First-principles data

| Compound | Symmetry | System | Theory | Remark | Result |
|---|---|---|---|---|---|
| RbNiUS₄ | P2₁/m, monoclinic | - | r2SCAN meta-GGA | - | main component Vzz of the EFG tensor at Rb 3.08 ×10²¹ V/m²; (Vxx − Vyy)/Vzz at the Rb site 0.06; Rb quadrupolar coupling magnitude 9.96 MHz; position of the highest-frequency peak in the rubidium NQR spectrum 4.98 MHz; main component Vzz of the EFG tensor at Ni 6.27 ×10²¹ V/m²; (Vxx − Vyy)/Vzz at the Ni site 0.56 |
| K₂NiAs₂ | Cmcm, orthorhombic | - | HSE06 hybrid DFT | - | calculated bandgap 1.40 eV |
| KNa₂P₃O₉ | P1̄, triclinic | terbium on the sodium site, Wyckoff position 2i (0.23, 0.93, 0.83), at the chemical potential limit that most favours the defect | r²SCAN with HSE06 band edges | further charges may be stable | ΔEf(q = +2) with the Fermi energy at the VBM -5.75 eV |
| KHoMo₂O₈ | Pbcn, orthorhombic | - | HSE06 hybrid DFT | 4f levels left out | calculated bandgap 4.99 eV |
| amorphous B51Si49 oxynitride with 33% N | - | - | r2SCAN meta-GGA | a learned potential made the glass | ε(0) 4.567 |
| ScCuZrSe₄ | Imma, orthorhombic | neutral oxygen at an interstitial site, calculated in a cell of 28 atoms | DFT-LDA | - | calculated highest occupied to lowest unoccupied eigenvalue gap 0.057 eV |
| AgSnBi₂Te₄ | P2/m, monoclinic | - | PET-MAD-S 1.6 (machine-learned potential) | - | polycrystalline shear modulus in the Voigt-Reuss-Hill approximation 13.99 GPa; modulus of elasticity (Hill average) 37.95 GPa; isotropic Poisson ratio (VRH) 0.356; longitudinal wave velocity of the polycrystalline aggregate 2.871 km s⁻¹; polycrystalline transverse sound velocity 1.357 km s⁻¹; Debye temperature from elastic constants 143.9 K |
| C₁₅H₁₄Cl₂CuN₆O₂ | P1̄, triclinic | - | HSE06 hybrid DFT | - | magnitude of the largest Cu magnetic moment within atomic spheres 0.68 μ_B; magnitude of the largest Cl magnetic moment within atomic spheres 0.13 μ_B |
| Ti₃NbO₈ | Cmc2₁, orthorhombic | - | r²SCAN+U shifted to the HSE06 gap | - | calculated absorption onset energy minus bandgap 0.14 eV; absorption threshold for vertical transitions at α = 10 μm⁻¹ 1.15 eV; coefficient of direct absorption for 589 nm light 11 per μm; ideal solar conversion efficiency of a 0.5 micron thick PV cell without phonon-assisted absorption 26.0 % |
| CdIn₂GeN₄ | I4̄2m, tetragonal | wavelength: 850, thickness: 600, diameter: 5, bias: 1.2, gap: HSE06, bands: hse06, shift: 0.15 | HSE06, with r²SCAN's spin-orbit correction and a shift set by hand | with an input set by hand | calculated photodiode band gap 1.31 eV |
| CaS(100)/Sr₃Ti₂O₇(001) heterojunction | - | - | r²SCAN+rVV10 with HSE06 band edges | - | ΔEv (CaS relative to Sr₃Ti₂O₇) 1.49 eV; ΔEc (CaS relative to Sr₃Ti₂O₇) 1.43 eV |
| F-43m ErNiSb(110) on Pnma LaYO3(001) | - | - | r²SCAN+rVV10 | - | work of separation W_sep 1.97 J/m2; shortest distance across the interface 1.96 Å |
| SnGe₃Te₄ | Pmmm, orthorhombic | - | LDA (VWN) | - | calculated bandgap 0.00 eV |
| Ti₂W | P3̄m1, trigonal | - | r2SCAN meta-GGA | - | max. atomic moment 0.44 μ_B; saturation magnetization 0.00 T; absolute spin polarisation at the Fermi level 0.00 %; magnetic energy difference ΔE = E_other − EFM (lowest-energy other order) -11 meV per magnetic atom |
| Mn₂Pd₃Au₃ | Immm, orthorhombic | - | r2SCAN meta-GGA | - | dNN(Mn–Au) 2.71 Å; dNN(Mn–Pd) 2.73 Å; dNN(Pd–Au) 2.76 Å; first-neighbor distance r(Pd–Pd) 2.79 Å |
| ZrTaN | P4/nmm, tetragonal | - | r²SCAN, intrinsic part, bands filled at 300 K | two meshes differ by 15 | collinear spin Hall conductivity from r2SCAN with spins parallel to the spin current 30 ħ/e S/cm |